Computed values

Cd4SeS3 [Pmn21], F on Se's site
functional: DD-RSH-CAM
remark: further charges may be stable
(−/+) defect level above the top of the valence band: 2.53 eV
(−/+) defect level below the bottom of the conduction band: 0.08 eV